First-principles data

Within r²SCAN+U, ZnNi4O5 in C2/m is found to have a B0 of 209 GPa. Within r²SCAN+rVV10 with HSE06 band edges, a H_i center in ordered GeSe0.75S0.25 in No. 2 is found to have a (+/−) charge transition level above the VBM of 0.75 eV and a (+/−) charge transition level below the CBM of 0.70 eV. Within PBEsol, ZnRbP in No. 194 is found to have a wavenumber of the lowest-lying optical phonon at the Brillouin zone centre (negative if imaginary) of 55.67 cm-1. Within HSE06 with spin–orbit coupling, CB electrons in NbSiSb in No. 129 is found to have a maximum S²σ/τ at 600 K of 1.9 ×10¹⁰ W/(m K² s) and a maximum S²σ/τ at 900 K of 2.4 ×10¹⁰ W/(m K² s). AuGeSb2 in No. 122 was studied in r²SCAN+rVV10, where its average net Bader charge per Au atom equals -0.60 e, its average net Bader charge per Ge atom equals -0.05 e and its average net Bader charge per Sb atom equals 0.32 e. AgLaCaS3 in No. 62 was studied in r²SCAN, where its formation energy from the elements equals -1.86 eV per atom. Within PBEsol, LiAuH2 in R-3m (+3% uniaxial strain along [0001], other dimensions held) is found to have an elastic strain energy of 2.828 meV atom⁻¹ and a uniaxial stress (tension positive) of 2.954 GPa. Within r²SCAN, Sn2Pb2LiK3 in No. 63 is found to have an E_hull of 10 meV atom⁻¹, a cohesive energy of 2.40 eV per atom, a mass per unit volume of 4.50 g/cc and an E_form (SOC) of -0.374 eV per atom. Within r²SCAN, Zn2Mg2SSe3 in No. 156 (+1% uniaxial strain along [11-20]) is found to have a cell volume per atom of 23.7 Å³/atom. Within r²SCAN, SnLa3LiS7 in No. 173 is found to have a computed smallest same-k valence-to-conduction gap with SOC of 2.65 eV. Within r²SCAN, PbAgNaF6 in No. 102 is found to have a mean Bader basin volume V_Bader of Na of 8.5 Å3, a mean Bader basin volume V_Bader of Ag of 20.0 Å3, a mean Bader basin volume V_Bader of Pb of 13.4 Å3 and a mean Bader basin volume V_Bader of F of 16.8 Å3. Within r²SCAN, IrNi3Ca2 in No. 166 is found to have a Ca 3d PDOS at EF (states/eV/Ca atom) of 0.098, a Ni 3d PDOS at EF (states/eV/Ni atom) of 0.70 and an Ir 5d PDOS at EF (states/eV/Ir atom) of 0.56. α-FeBiO3 was studied in r²SCAN, where its wavenumber of the lowest-lying optical phonon at the Brillouin zone centre (negative if imaginary) equals 81.46 cm-1. Within r²SCAN, DyRhGe in Pnma is found to have an absorptive part of the interband relative permittivity at 3 eV of 12 and an absorptive part of the interband relative permittivity at 5 eV of 8.3. A neutral Ga-on-Pt antisite (site 2 of 4) in Hf2Pt9Ga in P4/mmm (24-atom cell, from the pure elements) was studied in PBEsol, where its defect formation enthalpy ΔHf equals 1.05 eV. Within r²SCAN+U, Ni5Li2O10 in No. 12 is found to have an E_hull of 53 meV atom⁻¹ and a mass per unit volume of 4.66 g/cc. AgMg11Sr in No. 12 was studied in r²SCAN, where its Sr 4d PDOS at EF (states/eV/Sr atom) equals 1.42 and its Ag 4d PDOS at EF (states/eV/Ag atom) equals 0.031. IOF3 in P212121 was studied in r²SCAN+rVV10, where its elastic constant C11 equals 25.0 GPa, its elastic constant C12 equals 9.5 GPa, its elastic constant C13 equals 11.1 GPa, its elastic constant C22 equals 33.8 GPa, its elastic constant C23 equals 16.6 GPa and its elastic constant C33 equals 35.7 GPa. Cr3TeI6Cl in No. 156 was studied in r²SCAN+U+rVV10, where its spacing between the uppermost valence band and the next one of like spin equals 0.00 eV. TlVW2O8 in P-3m1 was studied in r²SCAN+U, where its computed smallest direct band-gap energy Eg,dir equals 1.48 eV and its computed E_gap with SO coupling equals 1.48 eV. Within r²SCAN+U, Li2FeF6 in P42/mnm is found to have a Vzz at the Li nucleus of -0.081 ×10²¹ V/m², a Li-site field-gradient asymmetry parameter of 0.65, a Li quadrupolar coupling constant CQ (absolute value) of 0.078 MHz, a highest Li NQR frequency of 0.042 MHz, a Vzz at the Fe nucleus of -8.31 ×10²¹ V/m² and a Fe-site field-gradient asymmetry parameter of 0.31. Within r²SCAN, Ba2LaTaO6 in P21/c is found to have a Vzz at the Ba nucleus of -6.38 ×10²¹ V/m², a Ba-site field-gradient asymmetry parameter of 0.60, a Ba quadrupolar coupling constant CQ (absolute value) of 36.4 MHz, a highest Ba NQR frequency of 19.3 MHz, a Vzz at the La nucleus of -4.86 ×10²¹ V/m² and a La-site field-gradient asymmetry parameter of 0.68. Ni5MgSc4 in No. 123 was studied in r²SCAN, where its free-carrier plasma energy without interband screening equals 5.51 eV, its unscreened plasma energy (minimum over polarisation directions) equals 5.08 eV, its energy of the lowest-lying plasmon equals 13.28 eV, its −ε1/ε2 at 633 nm equals 0.30, its solar absorptivity of the opaque material equals 39 % and its visible light transmittance of a 10 nm film equals 46 %. Within r²SCAN, ScAgGa in C2/m is found to have a plasma frequency of 4.12 eV, a Fermi velocity vF (rms) of 5.23 ×10⁵ m/s, a ρ0 × λ of 15.8 ×10⁻¹⁶ Ω m², a ħω_p,min of 3.56 eV, a highest plasma frequency ωp in any direction of 4.49 eV and a ρ0λ along the best axis of 12.4 ×10⁻¹⁶ Ω m². Within r²SCAN, A15 SnTa3 is found to have an electronic density of states at the Fermi level N(EF) of 1.21 per eV per atom. Within r²SCAN, Pd3MnTi4 in No. 123 is found to have an electronic density of states near the Fermi level (within about 0.2 eV) of 1.044 states/eV per atom, a GH of 50.29 GPa, an E_VRH of 137.4 GPa, an elastic constant C11 of 238.4 GPa, an elastic constant C12 of 115.4 GPa and an elastic constant C13 of 154.8 GPa. NaBa3NbO6 in R-3c (at 300 K) was studied in r²SCAN, where its frequency at 50% cumulative lattice thermal conductivity for 100 nm grains equals 54 cm-1 and its frequency at 90% cumulative lattice thermal conductivity for 100 nm grains equals 187 cm-1. NpInNaS4 in No. 74 was studied in HSE06, where its computed bandgap equals 2.43 eV. Within r²SCAN, OsSr3K3O8 in No. 166 is found to have a computed bandgap of 0.00 eV. Within r²SCAN, CuSb in No. 194 is found to have a color coordinate L* of 91, a redness (a*) of 0.00, a CIELAB b* of 5 and a metric chroma C*ab of 5. Within HSE06, MgCsSbTe3 in No. 36 is found to have a computed smallest direct band-gap energy Eg,dir of 1.14 eV. S migration by the interstitial mechanism in Si (diamond-cubic, charge 0) was studied in r²SCAN, where its ΔEm for three-dimensional migration equals 1.48 eV.